Crystal, Space group, Functional, Remark, Result
V2RhCo, P4/mmm, r²SCAN, -, unit cell volume 49.71 Å³; number of atoms in the cell 4
V₅O₁₂, "P1̄, no. 2", r2SCAN+U, -, unit cell volume (34 atoms) 514.1 Å³
zinc-blende CdSe, F-43m, MACE-MPA-0+D3(BJ) (machine-learned potential), -, volume of the unit cell 231.5 Å³; number of formula units Z 4
Na2HgGeBr6, R3, r2SCAN+rVV10, -, "cell volume V (hexagonal axes, Z = 3) 900.6 Å³; volume per atom 30.02 Å³"
PbH₄, "I4̄3m, no. 217", HSE06+D3, doubtful: two programs disagree under rev-vdW-DF2, volume of the conventional unit cell 189.2 Å³; number of atoms in the cell 10
Os₂VTa₃B₃, "Pmma, no. 51", GGA-PBE, -, cell volume V 220.3 Å³; number of formula units Z 2
RuBaPF, "P4/nmm, no. 129", PET-MAD-S 1.6 (machine-learned potential), -, cell volume V 156.5 Å³; number of formula units Z 2
Bi₂PbBa₂, "Ibam, no. 72", GGA-PBEsol, -, cell volume V (Z = 4) 834.9 Å³